DFT results

SrTlPb2 (P4/mmm) / PBEsol / volume: 30 Å3/atom
Ba3Mg4Cd2As6 (P31m) / r2SCAN / magnetic moment: 0.0 Bohr magnetons per atom
3C-SiC, at 2 GPa / HSE06@PBE / theoretical energy gap: 2.3 eV [expt.: SiC (3C, F-43m) at ambient pressure: band gap 2.2 eV (bulk)]
P4O3S6 (P21/m) / r²SCAN+D4 / theoretical Eg^dir: 3.39 eV
InNbS2 (P-6m2) / r²SCAN, for the best-conducting or the mean polarisation / lowest plasmon energy (best-conducting or mean polarization): 19.45 eV
PtCu2 (P-3m1) / PBEsol / lattice constant a: 2.660 Å / lattice constant c: 6.278 Å / calculated density: 13.91 g cm⁻³ / avg. NN distance rNN: 2.540 Å
Cr3TeI3Br4 (P3m1) / r²SCAN+rVV10 / calculated density: 5.14 g cm⁻³ / ΔE vs. competing phases: 21 meV/atom / atomisation energy per atom: 2.99 eV per atom
BaTiO2 (R3m) / PBE / enthalpy of formation: -2.1 eV per atom
MgGeAs2 (P3m1) / PET-MAD-S 1.6 (machine-learned potential) / volume: 25 Å3/atom
LuF3 (Pnma) / r²SCAN+rVV10 / enthalpy of formation: -4.5 eV per atom [expt.: formation enthalpy -1680 kJ/mol]
Hf7O8N4 (P1) / HSE06 / theoretical Eg^dir: 4.69 eV
BeTe (F-43m), +1% uniaxial strain along [111] / TASK / CBM effective mass: 0.35 m_e
TaSCl (P63mc) / r²SCAN+rVV10 / theoretical Eg^dir: 1.37 eV
KAg2InSb2 (P21/m) / PBE / calculated density: 5.68 g cm⁻³ / ΔE vs. competing phases: 79 meV/atom / atomisation energy per atom: 2.40 eV per atom / electronic DOS g(EF): 0.27 per eV per atom
NaV2O4 (Cmcm), double counting: following, kelvin: 600 / PBEsol+DMFT at 600 K / proportion of states on the magnetic ions at the poorer edge of the DMFT band gap, defined as 0 if the gap is absent or set by a broad band: 0.0 %
LiSrPt (Pnma) / r2SCAN / magnetic moment: 0.0 Bohr magnetons per atom